crystal & symmetry & method & result \\
\hline
MnP-type NiSi & Pnma & PBE & unit cell volume 97.80 Å³; number of atoms in the cell 8 \\
Hf$_3$ZrN$_4$ & Pm$\bar{3}$m & PET-OMat-S (machine-learned potential) & unit cell volume 94.14 Å³; number of formula units Z 1 \\
SrPb$_2$O$_2$Cl$_2$ & C2/m & vdW-DF-cx & volume of the unit cell 340.4 Å³; number of atoms in the cell 14; volume per atom 24.31 Å³ \\
SrFe$_5$Ni$_4$Si$_4$ & I4/mcm & r2SCAN & cell volume 731.4 Å³; number of formula units Z 4; volume per atom 13.06 Å³ \\
KBiHgS3 & P21/m & r2SCAN+rVV10 & unit-cell volume (12 atoms) 338.5 Å³ \\
PtAlSi & Pnma & r2SCAN & volume of the unit cell 187.2 Å³; number of formula units Z 4; volume per atom 15.60 Å³ \\
half-Heusler NaCdAs & - & PBEsol & unit cell volume 276.6 Å³; number of formula units Z 4; volume per atom 23.05 Å³ \\
CsGaH$_3$ & R$\bar{3}$m & r2SCAN & unit cell volume (hexagonal axes, 30 atoms) 685.8 Å³; volume per atom 22.86 Å³ \\
BaSeO$_3$ & P2$_1$/m & r2SCAN+rVV10 & unit-cell volume 170.8 Å³; number of atoms in the cell 10 \\
Nb$_4$NiPt$_3$ & Fmm2 & PET-OMat-S (machine-learned potential) & volume of the conventional unit cell 515.8 Å³; number of atoms in the cell 32 \\
Ba$_2$IrO$_3$ & Immm & r2SCAN & volume of the conventional unit cell (Z = 2) 209.4 Å³; volume per atom 17.45 Å³ \\
ZnSiO$_3$ & Pbca & r2SCAN & unit cell volume (Z = 16) 886.4 Å³ \\
In2AsSb & P4/mmm & PET-MAD-S 1.6 (machine-learned potential) & conventional cell volume 102.5 Å³; number of atoms in the cell 4 \\
YCo2Si2 & I4/mmm & WC & conventional cell volume 143.2 Å³; number of formula units Z 2; volume per atom 14.32 Å³ \\
chalcopyrite BeGeP$_2$ & - & PBEsol & volume of the conventional unit cell (Z = 4) 276.1 Å³ \\
CaYC & R3m & r2SCAN+rVV10 & unit cell volume (hexagonal axes) 227.3 Å³; number of formula units Z 3 \\
orthorhombic tridymite (SiO$_2$) & C222$_1$ & MACE-MPA-0 (machine-learned potential) & unit cell volume 379.2 Å³; number of atoms in the cell 24; volume per atom 15.80 Å³ \\
MgNiP & P6$_3$/mmc & PBEsol & unit cell volume 87.91 Å³; number of formula units Z 2 \\
MnPbI4 & P2/m & r2SCAN+U+rVV10 & cell volume (6 atoms) 229.4 Å³ \\
Ta$_3$Ru$_4$Cu & Pmmm & PET-MAD-S 1.6 (machine-learned potential) & unit cell volume (Z = 1) 120.6 Å³; volume per atom 15.08 Å³ \\
Cu$_2$CdMn$_3$O$_8$ & P4$_3$32 & r2SCAN+rVV10 & unit cell volume (56 atoms) 585.8 Å³ \\
CdSiSbAs & I2$_1$2$_1$2$_1$ & SevenNet-l3i5 (machine-learned potential) & cell volume V (Z = 4) 447.4 Å³ \\
SnF$_2$ & Fdd2 & HSE06+D3 & unit cell volume (24 atoms) 439.9 Å³ \\
Hg$_3$Se$_2$Te & Cm & r2SCAN & unit cell volume (12 atoms) 377.9 Å³; volume per atom 31.49 Å³ \\